Calculated properties

With r²SCAN+rVV10, we obtain for Cmcm KCuO2(010) on Fm-3m GeTe(100) a work of separation of 0.20 J/m², a shortest distance across of 3.47 Å and an interface dipole of -1.03 eV.
Calculations on RbSrCuF$_6$ (space group Imma) with r²SCAN yield a hole mass (along c) of 7.8 m_e and a hole mass (along b) of 12 m_e.
With PBE0, we obtain for the antimony-vacancy pair (SbGe–VO) in rutile germanium oxide a binding energy (positive if they attract) (Sb_Ge(+1) + v_O(+2) → Sb_Ge–v_O(+3)) of -1.48 eV and a binding energy (positive if they attract) (Sb_Ge(+1) + v_O(0) → Sb_Ge–v_O(+1)) of 1.35 eV.
With r²SCAN+rVV10 shifted to the HSE06 gap, we obtain for anti-K2NiF4-type K$_4$OBr$_2$ a refractive index at long wavelengths of 1.61, an electronic permittivity of 2.60, a refractive index at 589 nm of 1.66, a birefringence at long wavelengths of 0.018, a birefringence at 589 nm of 0.009 and an onset of direct absorption at 1 per μm of 2.69 eV.
With r²SCAN, we obtain for KLiSi$_2$O$_5$ (space group P2$_1$) (remark: signs depend on the cell's orientation) a piezoelectric strain coefficient (d34) of 0.5 pC/N and a piezoelectric strain coefficient (d36) of 1.1 pC/N.
Calculations on Ag$_3$ZnIn$_2$ (space group P4/mmm) with GGA-PBEsol yield a lowest optical phonon at the zone centre (negative if imaginary) of 35.30 cm⁻¹.
With r²SCAN+rVV10 with HSE06 band edges, we obtain for a vacant bismuth site (VBi) in anti-K2NiF4-type Ca$_4$Bi$_2$O a transition level above valence band (+2/+1) of 0.39 eV, a transition level below conduction band (+2/+1) of 1.04 eV, a transition level above valence band (+1/0) of 1.38 eV and a transition level below conduction band (+1/0) of 0.05 eV.
With r²SCAN, we obtain for Pd5AuP (space group P4/mmm) a reflectance (450 nm) of 49 %, a reflectance (550 nm) of 55 %, a reflectance (633 nm) of 58 % and a reflectance (650 nm) of 58 %.
With HSE, we obtain for Be$_2$Zn$_3$Se$_4$Te (space group R3m) a calculated smallest direct gap of 2.535 eV.
With r²SCAN, we obtain for SrCuNpSe$_4$ (space group P2$_1$/m) a net magnetic moment of 0.49 μB per atom.
With DD-RSH-CAM, we obtain for Ti on Nb's site in LiNbCl6 (space group R-3) (remark: The perfect crystal gains by a distortion that a defect or a carrier set off in another calculation, so it is probably unstable at 0 K, and these numbers are for the undistorted form) a transition level above valence band (+1/-1) of 1.76 eV and a transition level below conduction band (+1/-1) of 2.51 eV.
With SevenNet-l3i5+D3(BJ) (machine-learned potential), we obtain for Sr$_2$PdH$_4$ (space group I4/mmm) a bulk modulus of 34 GPa.
With r²SCAN, we obtain for Hf$_2$SbAs (space group R3m) a reflectance (450 nm) of 50 %, a reflectance (550 nm) of 50 %, a reflectance (633 nm) of 49 % and a reflectance (650 nm) of 49 %.
Calculations on Ir$_5$B$_4$ (space group P6$_3$/mmc) with r²SCAN yield a percent change of axes for 1 percent of volume (a) of 0.24 and a percent change of axes for 1 percent of volume (c) of 0.51.
Calculations on PdInSn (space group Fmmm) with r²SCAN yield a formation energy of -0.37 eV per atom.
With r²SCAN+rVV10, we obtain for indium(III) arsenide a density of 5.60 g/cm³, an energy above competing phases of -274 meV/atom and a cohesive energy of 3.21 eV/atom. In the lab, it shows a density of 5.67 g/cm³ and a cohesive energy of 144.3 kcal/mol.
With SevenNet-0 (machine-learned potential), we obtain for SrNb2Se6 (space group C2/m) a volume of 30.1 Å³ per atom.
With GGA-PBEsol, we obtain for Pb$_2$BeSSe$_2$ (space group Imm2) a volume of 22.6 Å³ per atom.
Calculations on Sr2La2Mg2TaSbO12 (space group P21) (ion: Mn4+) with r²SCAN+U, scaled to measurement yield an energy of Mn⁴⁺'s ²E line from r2SCAN+U of 1.78 eV.
Calculations on La$_8$Co$_2$Ir (space group C2/m) with r²SCAN yield a states at Fermi level with spin-orbit coupling of 0.95 per eV per atom and a cohesive energy with spin-orbit coupling of 4.37 eV/atom.
Calculations on CaZnP (space group C2/m) with GGA-PBEsol yield a calculated band gap of 0.71 eV.
With r²SCAN+rVV10, we obtain for a film of chalcopyrite silver aluminum telluride (101) on cubic zinc selenide (110) a work of separation of 0.223 J/m², a shortest distance across of 2.45 Å and an interface dipole of 0.0399 eV.
With r²SCAN+rVV10 with HSE06 band edges, we obtain for the monoclinic titanium trisulfide (001)/t-ZrO$_2$(001) interface a valence offset (film less substrate) of 2.97 eV and a conduction offset (film less substrate) of -1.63 eV.
With r²SCAN, we obtain for LuFe$_4$Ge$_2$ (space group Pnnm) a calculated band gap of 0.00 eV.
Calculations on nitrogen replacing oxygen (NO) in bismuth silicon oxide (space group I23) (8c position, (x, y, z) = (0.2, 0.2, 0.2)) with r²SCAN with HSE06 band edges (remark: further charges may be stable) yield an emission width at 300 K (electron capture at charge 0) of 0.57 eV.
With r²SCAN, we obtain for ZnGaON (space group P3m1) a hydrostatic bulk modulus of 157 GPa.
With r²SCAN, we obtain for MoFeNiRh (space group I-4m2) an absorption of a small sphere in water (400 to 700 nm) of 7.2 μm²/μm³ and an absorption of a small sphere in water (700 to 1350 nm) of 2.8 μm²/μm³.
With r²SCAN, we obtain for CaLaAl$_3$O$_7$ (space group Cmm2) an isochoric specific heat at 298 K of 0.569 J/(g K).
Calculations on Sc$_2$Mn$_3$Co (space group Cmcm) with r²SCAN yield a volume of 15.7 Å³ per atom.
With r²SCAN, we obtain for Ta$_4$W$_5$Mo$_4$ (space group C2/m) a states at Fermi level with spin-orbit coupling of 0.43 per eV per atom.
Calculations on Sc$_5$Si$_2$Sb$_2$ (space group Cmce) with r²SCAN+rVV10 yield a density of 4.54 g/cm³, an energy above competing phases of -29 meV/atom, a cohesive energy of 5.03 eV/atom and a states at Fermi level of 0.73 per eV per atom.
Calculations on Sc$_6$HfZr (space group Pm) (1/1 SL) with r²SCAN yield a formation energy of 0.00 eV per atom.